Mg4Bi2O in I4/mmm / SevenNet-0 (machine-learned potential) (remark: without LO-TO splitting) / ω_max(Γ): 370 cm-1
Sr4Au3Sb in No. 139 / DFT-PBEsol (remark: without LO-TO splitting) / ω_max(Γ): 149 cm-1
Rb2ZnI4 in No. 11 / r2SCAN+rVV10 (remark: has imaginary modes; without LO-TO splitting) / ω_max(Γ): 187 cm-1
BaCaMgSbAs in No. 36 / r2SCAN+rVV10 (remark: without LO-TO splitting) / ω_max(Γ): 286 cm-1
Sr7Ru6O21 in No. 146 / DFT-r2SCAN (remark: has imaginary modes; without LO-TO splitting) / ω_max(Γ): 784 cm-1
inverse spinel Mg2SnO4 in No. 74 / DFT-r2SCAN (remark: without LO-TO splitting) / ω_max(Γ): 656 cm-1
In2AlGaN3Sb in No. 8, fixed In2AlGaN3As cell / DFT-PBEsol (remark: without LO-TO splitting) / ω_max(Γ): 672 cm-1
Cd2SiGePAs3 in P1 / PET-OMat-S (machine-learned potential) (remark: without LO-TO splitting) / ω_max(Γ): 416 cm-1
Zn4Se3S in No. 215 / DFT-r2SCAN (remark: without LO-TO splitting) / ω_max(Γ): 284 cm-1
PbHfS3 in No. 62 / r2SCAN+rVV10 (remark: without LO-TO splitting) / ω_max(Γ): 339 cm-1
Ti2Pt2GeSi in R3m, -1% biaxial strain in the (0001) plane / DFT-r2SCAN (remark: without LO-TO splitting) / ω_max(Γ): 337 cm-1
TiTa2W3 in No. 123 / EAM (force field) (remark: without LO-TO splitting) / ω_max(Γ): 249 cm-1
FeNiAl2 in No. 123, fixed FePdAl2 cell / DFT-r2SCAN (remark: without LO-TO splitting) / ω_max(Γ): 337 cm-1
Hf2ZrTiN4 in No. 47 / DFT-PBEsol (remark: without LO-TO splitting) / ω_max(Γ): 579 cm-1
LuFeNSe in P4/mmm / DFT-PBEsol (remark: not the ground state; without LO-TO splitting) / ω_max(Γ): 270 cm-1
GaAl3As3Sb in No. 156, under biaxial strain of +2.4% in the (0001) plane, other dimensions fixed / DFT-r2SCAN (remark: without LO-TO splitting) / ω_max(Γ): 360 cm-1